In the laboratory, I (mean over 0 to 100 C, 273 to 373 K) shows a heat capacity of 3.5 k_B per atom.